## cubic Y6Mg23S in Fm-3m, #225
DFT-r2SCAN results
shear modulus: 25.3 GPa
Young's modulus: 64.0 GPa
Poisson ratio: 0.27
density: 2.59 g/cm³
hydrostatic bulk modulus: 45.4 GPa
universal anisotropy index: 1.3

## alpha-Hf(HPO4)2·H2O
r2SCAN+rVV10 results
shear modulus: 27.6 GPa
Young's modulus: 59.9 GPa
Poisson ratio: 0.08
density: 3.80 g/cm³
hydrostatic bulk modulus: 23.9 GPa
universal anisotropy index: 1.6

## CdZn2O3 in Imm2
r2SCAN+rVV10 results
shear modulus: 29 GPa
Young's modulus: 80 GPa

## tetragonal Ca3Y5 in P4/mmm, #123
DFT-r2SCAN results
shear modulus: 20.3 GPa
Young's modulus: 49.2 GPa
Poisson ratio: 0.21
density: 3.18 g/cm³
hydrostatic bulk modulus: 28.5 GPa
universal anisotropy index: 1.0

## Y4Co3Ga in Pmm2
DFT-r2SCAN results
shear modulus: 21.3 GPa
Young's modulus: 57.4 GPa
Poisson ratio: 0.35
density: 5.77 g/cm³
hydrostatic bulk modulus: 61.2 GPa
universal anisotropy index: 1.3

## tetragonal Nb2IrPd in P4/mmm, #123
DFT-r2SCAN results
shear modulus: 95.8 GPa
Young's modulus: 253 GPa
Poisson ratio: 0.32
density: 12.6 g/cm³
hydrostatic bulk modulus: 232 GPa
universal anisotropy index: 1.5

## Pt7Zn3 in C2/m
DFT-r2SCAN results
shear modulus: 71.0 GPa
Young's modulus: 193 GPa
Poisson ratio: 0.36
density: 17.6 g/cm³
hydrostatic bulk modulus: 225 GPa
universal anisotropy index: 0.58

## orthorhombic Zr3GeSi in Cmmm, #65
r2SCAN+rVV10 results
shear modulus: 92 GPa
Young's modulus: 224 GPa

## hexagonal Mn5Ge3C in P63/mcm, #193
DFT-r2SCAN results
shear modulus: 75 GPa
Young's modulus: 186 GPa

## tetragonal NaLi2VO4 in I-42m, #121
r2SCAN+U results
shear modulus: 27 GPa
Young's modulus: 69 GPa

## Hf4CN3 in R-3m
DFT-r2SCAN results
shear modulus: 180 GPa
Young's modulus: 443 GPa

## ZrTa2NbB4 in Pmm2
DFT-r2SCAN results
shear modulus: 198 GPa
Young's modulus: 473 GPa
Poisson ratio: 0.19
density: 10.4 g/cm³
hydrostatic bulk modulus: 256 GPa
universal anisotropy index: 0.14

## trigonal Sr3Se2S in P-3m1, #164
r2SCAN+rVV10 results
shear modulus: 32.5 GPa
Young's modulus: 79.8 GPa
Poisson ratio: 0.23
density: 4.28 g/cm³
hydrostatic bulk modulus: 49.1 GPa
universal anisotropy index: 0.63

## tetragonal ordered BaMg2In0.5Ga1.5 in P-4m2, #115
DFT-r2SCAN results
shear modulus: 19.1 GPa
Young's modulus: 49.0 GPa
Poisson ratio: 0.29
density: 4.29 g/cm³
hydrostatic bulk modulus: 38.0 GPa
universal anisotropy index: 0.20

## monoclinic Pd6PtAu2 in C2/m, #12
DFT-r2SCAN results
shear modulus: 50.7 GPa
Young's modulus: 139 GPa
Poisson ratio: 0.37
density: 14.6 g/cm³
hydrostatic bulk modulus: 185 GPa
universal anisotropy index: 0.91

## cubic TaNb2W in F-43m, #216
DFT-r2SCAN results
shear modulus: 51.3 GPa
Young's modulus: 143 GPa
Poisson ratio: 0.39
density: 13.2 g/cm³
hydrostatic bulk modulus: 215 GPa
universal anisotropy index: 0.51

## Ni7ZnSb2 in I4/mmm
DFT-r2SCAN results
shear modulus: 52.1 GPa
Young's modulus: 140 GPa
Poisson ratio: 0.35
density: 8.74 g/cm³
hydrostatic bulk modulus: 150 GPa
universal anisotropy index: 2.2

## TbNiGe2 in Cmcm
DFT-r2SCAN results
shear modulus: 47.1 GPa
Young's modulus: 124 GPa
Poisson ratio: 0.31
density: 8.56 g/cm³
hydrostatic bulk modulus: 110 GPa
universal anisotropy index: 0.43

## Ti2Nb2Co in I4/mmm
DFT-r2SCAN results
shear modulus: 52.3 GPa
Young's modulus: 140 GPa
Poisson ratio: 0.34
density: 7.11 g/cm³
hydrostatic bulk modulus: 149 GPa
universal anisotropy index: 0.01

## orthorhombic MgZn2S3 in Cmc21, #36
r2SCAN+rVV10 results
shear modulus: 28 GPa
Young's modulus: 75 GPa

## orthorhombic Ba2MoO5 in P212121, #19
r2SCAN+U results
shear modulus: 40 GPa
Young's modulus: 101 GPa

## Ba2Au3Al4Sn in P-4m2
DFT-r2SCAN results
shear modulus: 30.6 GPa
Young's modulus: 79.9 GPa
Poisson ratio: 0.31
density: 7.75 g/cm³
hydrostatic bulk modulus: 68.9 GPa
universal anisotropy index: 0.44

## Mg2Cu7Al12 in P-6
DFT-r2SCAN results
shear modulus: 35.1 GPa
Young's modulus: 92.5 GPa
Poisson ratio: 0.32
density: 4.35 g/cm³
hydrostatic bulk modulus: 68.0 GPa
universal anisotropy index: 9.2

## tetragonal Ta2FeNi9 in P4/mmm, #123
DFT-r2SCAN results
shear modulus: 87.3 GPa
Young's modulus: 232 GPa
Poisson ratio: 0.33
density: 11.2 g/cm³
hydrostatic bulk modulus: 229 GPa
universal anisotropy index: 0.39

## K5Ag8ScF32 in P422
DFT-r2SCAN results
shear modulus: 12 GPa
Young's modulus: 32 GPa

## triclinic CaSb3 in P-1, #2
r2SCAN+rVV10 results
shear modulus: 23.6 GPa
Young's modulus: 58.4 GPa
Poisson ratio: 0.24
density: 5.65 g/cm³
hydrostatic bulk modulus: 36.8 GPa
universal anisotropy index: 1.2

## tetragonal MgInAlS4 in I-4, #82
r2SCAN+rVV10 results
shear modulus: 19 GPa
Young's modulus: 49 GPa

## hexagonal TiCrIr2B2 in P-62m, #189
DFT-r2SCAN results
shear modulus: 158 GPa
Young's modulus: 395 GPa
Poisson ratio: 0.25
density: 12.4 g/cm³
hydrostatic bulk modulus: 266 GPa
universal anisotropy index: 0.25

## monoclinic BaCrSe2F in P21/m, #11
DFT-r2SCAN results
shear modulus: 28.1 GPa
Young's modulus: 72.1 GPa
Poisson ratio: 0.28
density: 5.28 g/cm³
hydrostatic bulk modulus: 53.7 GPa
universal anisotropy index: 0.43

## tetragonal CaRhPdGe2 in I-4m2, #119
DFT-r2SCAN results
shear modulus: 41.8 GPa
Young's modulus: 111 GPa
Poisson ratio: 0.32
density: 7.21 g/cm³
hydrostatic bulk modulus: 104 GPa
universal anisotropy index: 0.24

## zircon-type holmium arsenate
DFT-r2SCAN results
shear modulus: 63.9 GPa
Young's modulus: 168 GPa
Poisson ratio: 0.31
density: 6.53 g/cm³
hydrostatic bulk modulus: 145 GPa
universal anisotropy index: 2.0

## tetragonal TaVW4Mo2 in P-4m2, #115
DFT-r2SCAN results
shear modulus: 123 GPa
Young's modulus: 321 GPa
Poisson ratio: 0.31
density: 15.3 g/cm³
hydrostatic bulk modulus: 279 GPa
universal anisotropy index: 0.17